Computed values

## SrTa6O16 in Cm, gap: own, wavelength: 589, thickness: 500
r²SCAN results
computed absorption onset relative to the band gap: 0.78 eV
computed Kane energy parameter of the lowest vertical band-to-band transition: 0.02 eV
refractive index at 589 nm: 2.20
birefringence at a wavelength of 589 nm: 0.235